First-principles data

bilayer TiNbSe4 was studied in r2SCAN+rVV10, where its interfacial normal stiffness equals 68.3 GPa/nm, its shear stiffness equals 23.7 GPa/nm and its vdW gap between facing atomic planes equals 3.004 angstrom.